## B1 indium monoarsenide, -1.5% uniaxial strain along [110]
r2SCAN+D3(BJ) results
calculated energy band gap: 0.00 eV
lab value: unstrained InAs (phase not stated): band gap = 0.36 eV (direct, approximate value)

## NaCuZnF6 (space group #163)
HSE06 results
calculated smallest valence-to-conduction band separation at the same k-point: 3.84 eV

## Tl$_{4}$Ta$_{2}$Se$_{11}$ (space group P$\bar{1}$)
HSE06 results
calculated smallest valence-to-conduction band separation at the same k-point: 1.69 eV
calculated E$_{gap}$ with SO coupling: 1.58 eV
calculated spin-orbit-corrected direct band-gap energy: 1.64 eV

## Gd$_{3}$Ni$_{8}$Sn$_{4}$ (space group P6$_{3}$mc)
r2SCAN results
atomic volume: 16.9 Å3/atom

## Y2PdZn (space group P4/mmm)
r2SCAN results
maximum ρλ over the transport axes: 14.2 ×10⁻¹⁶ Ω m²

## Ba$_{8}$Rh$_{3}$S (space group R$\bar{3}$m)
r2SCAN+rVV10 results
number of electrons per f.u. not assigned to any atom: 0.28

## YRh$_{2}$Zn$_{3}$ (space group P6/mmm)
HISS results
atomic volume: 16.6 Å3/atom

## Mo$_{2}$ZrS$_{4}$Te$_{2}$ (space group P$\bar{3}$m1)
r2SCAN+rVV10 results
DOS within ~0.2 eV of E$_{F}$: 0.214 states/eV per atom

## Pt$_{3}$Ni on amorphous HfSiO$_{4}$
r2SCAN results
remark: a learned potential made the glass; this method failed a lab check: effective work function on HfO₂
effective gate work function φ$_{m}$,eff: 5.28 eV

## NbPd6Sn (space group P4/mmm)
MACE-MPA-0 (machine-learned potential) results
lowest zone-center optical phonon frequency (negative if imaginary): 85.70 cm⁻¹

## La$_{2}$In$_{3}$Sn$_{3}$ (space group P4mm)
r2SCAN results
net magnetization: 0.00 μB/atom

## Ti$_{3}$Tc$_{2}$Sn (space group P4/mmm)
PBEsol+DMFT at 600 K with a fixed double counting, paramagnetic results
paramagnetic DMFT band gap: 0.0 eV
m*/m$_{DFT}$ from DMFT: 1.14
coefficient of the T-linear electronic heat capacity per formula unit in DMFT: 5.0 mJ/(mol K²)
maximum root-mean-square z component of the instantaneous local moment in DMFT: 1.65 Bohr magnetons
largest screened local moment along one axis from paramagnetic DMFT: 0.10 Bohr magnetons

## NaNi$_{4}$As$_{3}$ (space group P4/mmm)
r2SCAN results
compression modulus: 105 GPa

## Cr6GaAl (space group Pm-3)
r2SCAN results
upper limit of the phonon spectrum: 346 cm⁻¹
average phonon frequency: 200 cm⁻¹
Debye temperature from the mean phonon frequency: 383 K
largest gap in the vibrational density of states (VDOS): 37 cm⁻¹
vibrational energy at 0 K: 37.1 meV atom⁻¹
specific heat c$_{v}$ at 298 K: 0.449 J g⁻¹ K⁻¹

## KLiPuSe$_{3}$ (space group Cmcm)
r2SCAN+rVV10 results
K 3p PDOS per atom integrated over occupied states: 6.0
K 3p-band center vs. VBM (occupied states): -13.26 eV
Pu 6d PDOS per atom integrated over occupied states: 2.5
Pu 5f PDOS per atom integrated over occupied states: 5.1
Pu 5f-band center vs. VBM (occupied states): -1.37 eV
Se 4p PDOS per atom integrated over occupied states: 4.7

## ordered Hf$_{0.75}$Zr$_{0.25}$O$_{2}$ (space group P$\bar{1}$), O self-interstitial (O$_{i}$), in the growth that favours it most
r2SCAN with HSE06 band edges results
energy of formation for net charge +2 with the electron chemical potential at the VBM: 1.20 eV
energy of formation for net charge +1 with the electron chemical potential at the VBM: 1.87 eV
energy of formation for net charge 0 with the electron chemical potential at the VBM: 2.86 eV
energy of formation for net charge -1 with the electron chemical potential at the VBM: 5.42 eV
energy of formation for net charge -2 with the electron chemical potential at the VBM: 7.44 eV

## amorphous C44B35Si21 at 2.629 g/cm³
r2SCAN+rVV10 results
remark: a learned potential made the glass
harmonic specific heat at 500 K: 1.24 J g⁻¹ K⁻¹
harmonic specific heat at 600 K: 1.34 J g⁻¹ K⁻¹

## F-43m SiC(100) on Pm-3m SrTiO3(100), fit 2
r2SCAN+rVV10 results
minimum interfacial distance: 1.66 angstrom

## 4H-carborundum, Mg–Ga complex (Mg$_{Si}$–Ga$_{Si}$)
HSE06 results
magnetic moment (q = 0): 3 Bohr magnetons
magnetic moment (q = -2): 1 Bohr magnetons
magnetic moment (q = -3): 0 Bohr magnetons

## TaMnCoGa (space group F$\bar{4}$3m)
r2SCAN results
wavenumber of the highest-lying longitudinal polar phonon: 315 cm⁻¹

## yttrium manganate (YMnO$_{3}$) (space group P6$_{3}$cm)
r2SCAN+U results
electron DOS effective mass: 0.99 m_e
effective density of states in the conduction band at 300 K: 2.5e+19 cm^-3
ΔE to next CB (same spin): 0.00 eV
energy of the opposite-spin conduction band minimum above the CBM: 0.61 eV
hole eff. mass: 6.4 m_e
density of states effective mass of holes: 5.7 m_e

## BaPdSn$_{2}$Ge (space group I4mm)
r2SCAN results
compression modulus: 66 GPa

## NiSc2SnO6 (space group R3)
r2SCAN+U results
average Bader volume of Ni: 9.3 Å³
average Bader volume of Sc: 8.5 Å³
average Bader volume of Sn: 10.1 Å³
average Bader volume of O: 13.0 Å³

## NbMo$_{3}$Se$_{3}$Te$_{5}$ (space group P3m1)
rev-vdW-DF2 results
D$_{calc}$: 7.327 g/cm^3
average nearest-neighbor distance ⟨d$_{NN}$⟩: 2.660 angstrom
length of lattice vector a: 3.468 angstrom
c: 27.32 angstrom
mean distance d$_{avg}$ of the 6 nearest atoms from the Nb site: 2.784 angstrom